First-principles data

formula  symmetry  method  layer ionisation energy [eV]  layer electron affinity [eV]  layer thickness between outermost nuclei [Å]  layer spacing in the crystal [Å]  shortest contact between layers [Å]
MnTa₂S₆  P1̄, #2  r2SCAN+rVV10  5.83  5.48  2.92  5.96  3.60